DFT results

* CrB(021) [Cmcm] with a Bi3Se4(0001) [R-3m] overlayer: r2SCAN+rVV10 work of interfacial separation 3.09 J/m², shortest interfacial contact distance 2.33 Å, contact potential difference (CPD) -0.110 eV
* ZrSe3(001) [P21/m] with a V(100) [Im-3m] overlayer: r2SCAN+rVV10 (remark: this method failed a lab check: work of separation) work of interfacial separation 3.16 J/m²
* R-3 TiNb3O6(11-20) on C2/c BiO2(001): r2SCAN+rVV10 work of interfacial separation 2.47 J/m², shortest interfacial contact distance 1.68 Å, interfacial dipole energy -0.10 eV
* Pm-3m NdZn(110) on I41/a SrMoO4(001): r2SCAN+rVV10 (remark: this method failed a lab check: work of separation) work of interfacial separation 1.05 J/m²